First-principles data

Li2Co3O6 (space group #9)
functional: r2SCAN+U+rVV10
ΔHf: -1.5 eV/atom

NaH (space group Fm-3m)
functional: MACE-MPA-0 (a learned potential that was trained on PBE), at its own relaxed structure and not DFT's
ΔHf: -0.2 eV/atom
measured: formation enthalpy = -13.6 kcal/mol, or -0.295 eV/atom (298 K)